DFT results

Lu1 O2 [C2/m, #12] by r2SCAN -> unit cell volume (Z = 4) 145.2 Å³
O4 S2 Zr3 [I4/mmm, #139] by PBE -> unit cell volume 233.6 Å³, number of formula units Z 2, volume per atom 12.98 Å³
Mg5 Zn1 [Amm2, #38] by r²SCAN+SOC -> unit cell volume (12 atoms) 249.5 Å³, volume per atom 20.79 Å³
C₁₈H₁₀Br₂O₂S₂ [P2₁/c, #14] by r²SCAN+D3(BJ)-ATM -> unit cell volume (Z = 2) 799.4 Å³, volume per atom 11.76 Å³
K2SrTa2O7 [I4/mmm] by r2SCAN -> unit cell volume 344.6 Å³, number of formula units Z 2, volume per atom 14.36 Å³
Hg1 S3 Zn2 [Imm2, #44] by r²SCAN+rVV10 -> unit cell volume (Z = 2) 254.0 Å³, volume per atom 21.17 Å³
B2 NiGa [Pm-3m] by r2SCAN -> unit cell volume 23.96 Å³, number of formula units Z 1
carbon [R3̄m, #166] by vdW-DF2 -> unit cell volume (hexagonal axes, 12 atoms) 110.9 Å³
Co15 La2 Ni2 [R3̄m, #166] by r2SCAN -> unit cell volume (hexagonal axes) 751.8 Å³, number of atoms in the cell 57, volume per atom 13.19 Å³
Pb3 Se1 Sn1 Te3 [P4/mmm, #123] by GFN1-xTB (tight binding) -> unit cell volume (Z = 1) 223.1 Å³, volume per atom 27.88 Å³
Ca1 Zn1 [Pm3̄m, #221] by mBEEF -> unit cell volume 50.64 Å³, number of formula units Z 1
Zr2Si [I4/mcm] by PBEsol -> unit cell volume (Z = 4) 226.0 Å³
Sn1 Ti2 Zn1 [C2/m, #12] by PET-OMat-S (machine-learned potential) -> unit cell volume (8 atoms) 138.7 Å³
Ag2 Br1 Cl2 Li1 [P3m1, #156] by PBE -> unit cell volume 131.1 Å³, number of formula units Z 1
Li4 Mn1 O3 [Imm2, #44] by r2SCAN -> unit cell volume (16 atoms) 153.4 Å³
Mn3 O6 Re1 [P1, #1] by r²SCAN+U -> unit cell volume (Z = 1) 113.5 Å³
Sr4SiAs4 [I-42m] by r²SCAN+rVV10 -> unit cell volume (18 atoms) 513.2 Å³
Ba1 Cu1 O3 Y1 [P2₁/m, #11] by r2SCAN -> unit cell volume (12 atoms) 211.7 Å³, volume per atom 17.64 Å³
ordered Ga₀.₄Al₀.₆P₀.₂As₀.₈ [I4̄m2, #119] by PBEsol -> unit cell volume (20 atoms) 446.6 Å³
Ga1 Sb1 Se1 Te2 [R3m, #160] by rev-vdW-DF2 -> unit cell volume (hexagonal axes) 421.5 Å³, number of atoms in the cell 15
Mo3 Se4 Te2 [P3m1, #156] by rev-vdW-DF2 -> unit cell volume 204.8 Å³, number of formula units Z 1
rutile CrO2 [P42/mnm] by MACE-MPA-0 (machine-learned potential) -> unit cell volume 60.43 Å³, number of atoms in the cell 6
Mo1 N1 Ti1 [P4/nmm, #129] by PBEsol -> unit cell volume 69.47 Å³, number of formula units Z 2
H1 P1 Sr1 Tc1 [P4/nmm, #129] by r2SCAN -> unit cell volume (8 atoms) 139.0 Å³, volume per atom 17.38 Å³
Fe1 Rh4 Sc3 [P4/mmm, #123] by r2SCAN -> unit cell volume 125.9 Å³, number of atoms in the cell 8
In1 Pd1 Ta1 [F4̄3m, #216] by r2SCAN -> unit cell volume 237.8 Å³, number of atoms in the cell 12
Al5 Ga1 N5 P1 [R3, #146] by SG4 -> unit cell volume (hexagonal axes) 427.1 Å³, number of atoms in the cell 36
NiAs-type barium monoxide by r2SCAN -> unit cell volume 82.18 Å³, number of formula units Z 2, volume per atom 20.54 Å³
P3 S2 Te1 Y6 [C2/m, #12] by LDA -> unit cell volume (24 atoms) 524.8 Å³
Al5 N6 Y1 [C2/m, #12] by PBE -> unit cell volume 231.8 Å³, number of formula units Z 2, volume per atom 9.658 Å³
Hg3As2Cl2 [P-1] by r²SCAN+D3(BJ) -> unit cell volume (7 atoms) 200.6 Å³
Ag1 Pt4 Zn5 [P4/mmm, #123] by r2SCAN -> unit cell volume (10 atoms) 144.7 Å³